Within r²SCAN, BaI2 (space group P-3m1) is found to have a unit-cell volume of 164.4 Å³, a number of formula units Z of 1 and a volume per atom of 54.80 Å³. Within r²SCAN, Os3Si4P3 (space group #229) is found to have a unit cell volume of 586.8 Å³, a number of formula units Z of 4 and a volume per atom of 14.67 Å³. Within PET-OMat-S (machine-learned potential), bcc Na is found to have a unit cell volume (2 atoms) of 73.87 Å³. NaKSeO4 (space group I-4) was studied in PBEsol, where its volume of the conventional unit cell (Z = 2) equals 287.1 Å³. B2 ScRu (space group #221) was studied in r²SCAN, where its volume of the conventional unit cell (Z = 1) equals 32.73 Å³ and its volume per atom equals 16.36 Å³. Within PBE, TiRh2CuAl8 (space group Cmmm) is found to have a unit cell volume (Z = 2) of 425.3 Å³ and a volume per atom of 17.72 Å³. Within PBEsol, MgInP (space group #156) is found to have a unit cell volume (Z = 1) of 65.94 Å³. abhurite (Sn21O6(OH)14Cl16) was studied in r²SCAN, where its cell volume (hexagonal axes) equals 3894 Å³ and its number of atoms in the cell equals 213. Within r²SCAN, K2GeBr4 (space group #12) is found to have a unit cell volume of 448.3 Å³ and a number of atoms in the cell of 14. Within PET-MAD-S 1.6 (machine-learned potential), Si2GeO6 (space group #5) is found to have a cell volume V (18 atoms) of 233.9 Å³ and a volume per atom of 12.99 Å³. CaP3 (space group #12) was studied in r²SCAN, where its unit cell volume equals 324.2 Å³, its number of formula units Z equals 4 and its volume per atom equals 20.26 Å³. Within r²SCAN, NaCuCrS3 (space group #11) is found to have a cell volume (Z = 2) of 219.4 Å³. Within SevenNet-l3i5 (machine-learned potential), RbAgCl3 (space group #15) (remark: doubtful: it relaxed to a cell whose proportions differ from the given one's by over 8%) is found to have a unit-cell volume of 690.8 Å³ and a number of formula units Z of 4. Within PBEsol, AuCu4In (space group P3m1) is found to have a unit-cell volume of 86.11 Å³, a number of formula units Z of 1 and a volume per atom of 14.35 Å³. Within PBEsol, VCrPt2 (space group #123) is found to have a conventional cell volume of 54.88 Å³, a number of atoms in the cell of 4 and a volume per atom of 13.72 Å³. LaAu2Zn2B (space group #123) was studied in HSE06, where its unit cell volume (6 atoms) equals 109.9 Å³.